First-principles data

Compound	Symmetry	Functional	Result
ZrCuIn	P6₃mc, #186	DFT-PBEsol	unit cell volume 110.8 Å³; number of formula units Z 2
K2Zn3P2Br2	Ima2	PET-MAD-S 1.6 (machine-learned potential)	unit cell volume 973.8 Å³; number of formula units Z 4
NiSn₂	I4/mcm, #140	DFT-PBEsol	unit cell volume (Z = 4) 221.8 Å³
Li2MgSn	Fm-3m	PET-MAD-S 1.6 (machine-learned potential)	volume of the unit cell (Z = 4) 289.9 Å³; volume per atom 18.12 Å³
Tl₂CuI₂F₂	P1̄, #2	r²SCAN+U+rVV10	unit cell volume (Z = 1) 179.8 Å³; volume per atom 25.68 Å³
gamma-TiCu	P4/nmm	EAM (force field)	cell volume V (4 atoms) 59.39 Å³
InGa₂N₂As	Cm, #8	DFT-PBEsol	unit cell volume (12 atoms) 190.4 Å³
ZnZrO3	Pnma	DFT-PBEsol	conventional cell volume (20 atoms) 226.9 Å³